Computed values

- Y3FeZn2 (#123): PBEsol+DMFT electronic specific heat coefficient Cel/T 23.808 mJ/(mol K²)
- IrNi3Cu4 (Cmm2): PBEsol+DMFT electronic specific heat coefficient Cel/T 32.736 mJ/(mol K²)
- ScCoAl2 (P4/mmm): PBEsol+DMFT electronic specific heat coefficient Cel/T 9.460 mJ/(mol K²)
- Ru2Co2Ni (#10), -2% biaxial strain in the (001) plane: PBEsol+DMFT electronic specific heat coefficient Cel/T 59.50 mJ/(mol K²)